1. monoclinic Cm2BrCl5 in No. 6: r2SCAN+rVV10 shifted to the HSE06 gap long-wavelength limit of the optical refractive index n∞ 1.96, clamped-ion dielectric permittivity ε(∞) 3.84, 589 nm refractive index 1.99, birefringence Δn at long wavelengths 0.050, Δn(589 nm) 0.055, Abbe number Vd 39
2. monoclinic V2O9Se2 in No. 14, vanadium-site W, 4e site, x = 0.04, y = 0.17, z = 0.43, in the growth limit that most favours the defect: r2SCAN+rVV10 with HSE06 band edges (remark: further charges may be stable) formation energy in the +1 charge state with the Fermi level at the valence band maximum -1.79 eV, formation energy in the 0 charge state with the Fermi level at the valence band maximum 0.62 eV
3. triclinic Ru2MgO8 in No. 1: r2SCAN+rVV10 largest local moment 0.69 μ_B, μ_0M_s 0.13 T, energy of the lowest non-ferromagnetic order relative to the ferromagnetic state 5 meV per magnetic atom
4. GeRuSe in Pmn21, holes: r2SCAN with spin–orbit coupling (remark: The undoped crystal's own electrons and holes change the coefficient by 10 μV/K or more up to 10¹⁸ per cm³ at 600 K and up to 10²⁰ at 900 K, and the second set's often at heavier doping and lower temperature too. Those values, of which some even have their sign reversed, hang on the gap, and on giving electrons and holes the same relaxation time. r2SCAN usually makes a gap too narrow. HSE06 gives these bands a gap of 1.10 eV) (PF/τ)_max (300 K) 26 ×10¹⁰ W/(m K² s), (PF/τ)_max (600 K) 66 ×10¹⁰ W/(m K² s), (PF/τ)_max (900 K) 85 ×10¹⁰ W/(m K² s)
5. α-tungsten hexachloride, at p = 4 GPa: HSE06+D3 calculated minimum direct band gap 2.371 eV
6. Rh2InGe in Pmmn: DFT (r2SCAN) R at λ = 450 nm 46 %, R at λ = 550 nm 54 %, R at λ = 633 nm 54 %, R at λ = 650 nm 54 %
7. tetragonal Ru2Si in No. 139: DFT (r2SCAN) formation enthalpy -0.37 eV/atom
8. Ba3W2O9 in R-3c, electrons: HSE06 with spin–orbit coupling thermopower at room temperature for a doping level of 1e+18 cm⁻³ -725 μV K⁻¹, thermopower at room temperature for a doping level of 1e+19 cm⁻³ -527 μV K⁻¹, thermopower at room temperature for a doping level of 1e+20 cm⁻³ -328 μV K⁻¹, thermopower at room temperature for a doping level of 1e+21 cm⁻³ -126 μV K⁻¹
9. CuIn3Se5 in P1: HSE06+D3 calculated smallest valence-to-conduction band separation at the same k-point 1.27 eV, calculated electronic band gap Eg with SOC included 1.19 eV, ρ_calc 5.75 g/cc, formation energy with respect to competing phases 8 meV atom⁻¹; vs lab value: CuIn3Se5 (phase not stated): band gap 1.21 eV (ordered vacancy compound, depends on preparation)
10. Eu3Pt7B2 in R-3m: DFT (r2SCAN) ε″ (interband, 0.5 eV) 66, ε″ (interband, 0.75 eV) 52, ε″ (interband, 1 eV) 43, ε″ (interband, 1.25 eV) 39, ε″ (interband, 1.5 eV) 32, ε″ (interband, 2 eV) 17
11. monoclinic AuLa3O6 in No. 10: DFT (r2SCAN) electron effective mass for density of states calculations 1.7 m₀, effective density of states in the conduction band at room temperature 5.6e+19 cm⁻³, E_CB2 − E_CB1 2.42 eV, mh* 2.0 m₀, density of states effective mass of holes 4.0 m₀, effective valence band density of states (300 K) 2e+20 cm⁻³
12. Ba2Y9P8 in P-3m1: r2SCAN+rVV10 (remark: the magnetic order is undecided) largest local moment 0.18 μ_B, μ_0M_s 0.01 T, modulus of the electron spin polarization P(EF) 29 %, energy of the lowest non-ferromagnetic order relative to the ferromagnetic state 0.0 meV per magnetic atom
13. triclinic C4H7NO6P2S2 in No. 2: r2SCAN+rVV10 formation enthalpy -0.85 eV/atom
14. beta-hafnium molybdate, native Hf interstitial: r2SCAN with HSE06 band edges number of unpaired electrons per defect of charge -2 4
15. monoclinic C12H10N2 in No. 7: r2SCAN+rVV10 number of 2p electrons per carbon atom in filled states 2.8, occupied C 2p band centre relative to the VBM -4.85 eV, number of 1s electrons per hydrogen atom in filled states 0.7, occupied H 1s band centre relative to the VBM -5.82 eV, number of 2p electrons per nitrogen atom in filled states 3.6, occupied N 2p band centre relative to the VBM -3.26 eV
16. wurtzstannite copper zinc tin sulfide, Zn-site Li, under the most favorable growth conditions for the defect: r2SCAN with HSE06 band edges formation energy in the 0 charge state with the Fermi level at the valence band maximum 0.73 eV, formation energy in the -1 charge state with the Fermi level at the valence band maximum 0.80 eV
17. trigonal NiIrPt in No. 156: hybrid DFT (HSE06) (remark: doubtful) volume 14.0 Å³/atom
18. trigonal bismuth iodide (BiI3) in No. 162: r2SCAN+rVV10 Bi phonon band center 74 cm^-1, I phonon band center 72 cm^-1
19. GaPSeS3 in P1, interstitial H, in the growth that favours it most: r2SCAN with HSE06 band edges (remark: further charges may be stable) defect formation energy at mid-gap 1.58 eV
20. trigonal TaMg2Ac3O9 in No. 164: DFT (r2SCAN) convex hull distance ΔE_hull 0.0 meV atom⁻¹, cohesive energy Ec 6.60 eV/atom, ρ_calc 8.94 g/cc, formation enthalpy with spin-orbit coupling -3.426 eV/atom
21. orthorhombic Al4CuNiSr2 in No. 38: DFT (r2SCAN) bulk modulus B0 56 GPa
22. monoclinic Sn4In3Mg2 in No. 12: DFT (r2SCAN) volume-normalized absorption cross section of a small nanosphere in water (400–700 nm) 7.6 μm²/μm³, volume-normalized absorption cross section of a small nanosphere in water (700–1350 nm) 2.3 μm²/μm³
23. CoNi5 in P4/mmm, (100) surface, ending in 2 Ni (out of 3 Ni) over CoNi2 and, on the other side, ending in Ni (out of 3 Ni) over CoNi2: DFT (r2SCAN) average surface energy 2.56 J m⁻², mean tensile surface stress averaged over in-plane directions 1.7 N/m
24. tetragonal ZnTl2SiTe4 in No. 121, temperature: 900, bands: hse06, carriers: holes, doping: 19: strained cells' stresses (r2SCAN) longitudinal modulus used as AMSET input 43 GPa